a learned potential, harmonic, on a structure that the potential relaxed and DFT didn't gives Cs2K2AuBi [Cmcm] (element: Cs) a MLIP ratio of the top to the bottom of the first phonon gap (1 if gapless) of 1.15, a MLIP zero-point energy E_ZPE of 11.6 meV/atom, a S_vib (298 K, MLIP) of 352.2 J/(mol K) and an average vibrational frequency of Cs from a machine-learning potential of 48 1/cm.
a learned potential, harmonic, on a structure that the potential relaxed and DFT didn't predicts that CaAl₂O₄ [P2₁/c] has a MLIP ratio of the top to the bottom of the first phonon gap (1 if gapless) of 1.04, a MLIP zero-point energy E_ZPE of 82.7 meV/atom and a S_vib (298 K, MLIP) of 112.7 J/(mol K). As measured, it has a standard entropy of 114.2 J/(mol K) (298.15 K).
PET-MAD, harmonic, on a structure that the potential relaxed and DFT didn't predicts that ThCl₂F₂ [C2/m] has a MLIP ratio of the top to the bottom of the first phonon gap (1 if gapless) of 1, a MLIP zero-point energy E_ZPE of 38.1 meV/atom and a S_vib (298 K, MLIP) of 155.5 J/(mol K).
PET-MAD, harmonic (on a structure that the potential relaxed and DFT didn't) gives CsICl [I4/mmm] (element: Cs) a MLIP ratio of the top to the bottom of the first phonon gap (1 if gapless) of 1.37, a MLIP zero-point energy E_ZPE of 14.9 meV/atom, a S_vib (298 K, MLIP) of 159.9 J/(mol K), a constant-volume heat capacity CV at 298 K (MLIP, harmonic approximation) of 73.5 J/(mol K) and an average vibrational frequency of Cs from a machine-learning potential of 52 1/cm.
a learned potential, harmonic, on a structure that the potential relaxed and DFT didn't gives BaPd2As2 [P4/mmm] (element: Pd) a MLIP ratio of the top to the bottom of the first phonon gap (1 if gapless) of 1, a MLIP zero-point energy E_ZPE of 22.9 meV/atom, a S_vib (298 K, MLIP) of 207.0 J/(mol K), an average vibrational frequency of Pd from a machine-learning potential of 109 1/cm and a single-axis rms vibrational amplitude of palladium at 298 K with a machine learning interatomic potential of 0.112 angstrom.
PET-MAD, harmonic (on a structure that the potential relaxed and DFT didn't) gives TlLaBr₆ [R3] a MLIP ratio of the top to the bottom of the first phonon gap (1 if gapless) of 1.16, a MLIP zero-point energy E_ZPE of 16.9 meV/atom, a S_vib (298 K, MLIP) of 406.4 J/(mol K) and a constant-volume heat capacity CV at 298 K (MLIP, harmonic approximation) of 195.2 J/(mol K).
PET-OMat, harmonic, on a structure that the potential relaxed and DFT didn't predicts that CeU₂O₆ [P1̄] has a MLIP ratio of the top to the bottom of the first phonon gap (1 if gapless) of 1, a MLIP zero-point energy E_ZPE of 51.7 meV/atom and a S_vib (298 K, MLIP) of 209.7 J/(mol K).
a learned potential, harmonic, on a structure that the potential relaxed and DFT didn't predicts that MgH(BH4) [P212121] has a MLIP ratio of the top to the bottom of the first phonon gap (1 if gapless) of 1.53, a MLIP zero-point energy E_ZPE of 191.7 meV/atom and a S_vib (298 K, MLIP) of 82.6 J/(mol K).